Q: What does r2SCAN+rVV10 give for cubic ordered Ba₀.₇₅Sr₀.₂₅O in Pm3̄m?
A: The unit cell volume (8 atoms) is 160.8 Å³ and the volume per atom is 20.10 Å³.

Task: estimate the r2SCAN+U result for monoclinic ZnNiSi₂O₆ in C2/c.
Answer: unit cell volume (Z = 4) 407.2 Å³

Q: What does r2SCAN+U give for monoclinic LuWO₄ in P2/c?
A: The unit cell volume is 141.4 Å³ and the number of formula units Z is 2.

Q: What does r2SCAN+rVV10 give for tetragonal Nd₂O₂Te (neodymium oxytelluride) in I4/mmm?
A: The unit cell volume (Z = 2) is 210.5 Å³.